DFT results

Calculations on rhombohedral Al9PbBi2Sb7Te (No. 160) with r2SCAN yield a net moment of 0.00 μB/formula unit. Calculations on rhombohedral PtInS4 (No. 166) with r²SCAN+rVV10 yield a net moment of 0.00 μB/formula unit. With r2SCAN, we obtain for hexagonal Rb4Pt3S5 (No. 193) a net moment of 0.00 μB/formula unit. With r²SCAN+rVV10, we obtain for monoclinic Tl2MnZr2S6 (No. 12) a net moment of 0.00 μB/formula unit. With r2SCAN, we obtain for Hf2GaN (P63/mmc) a net moment of 0.00 μB/formula unit. With r²SCANh, we obtain for rhombohedral Li2C6I (No. 160) a net moment of 0.00 μB/formula unit. With WC, we obtain for tetragonal Sc4TiNbIn6 (No. 139) (remark: doubtful) a net moment of 0.00 μB/formula unit. Calculations on trigonal DyV2O6 (No. 162) with PBEsol (remark: another spin order may be lower) yield a net moment of 4.00 μB/formula unit. With r2SCAN, we obtain for SrAgP2O7 (P21/c) a net moment of 0.00 μB/formula unit. Calculations on tetragonal Cd4FeOSe4 (No. 82) with LDA+SOC (remark: another spin order may be lower) yield a net moment of 4.00 μB/formula unit. With r²SCAN+rVV10, we obtain for TlCuS (Pnma) a net moment of 0.00 μB/formula unit. With r2SCAN, we obtain for orthorhombic Ti8VGa2 (No. 71) a net moment of 0.00 μB/formula unit.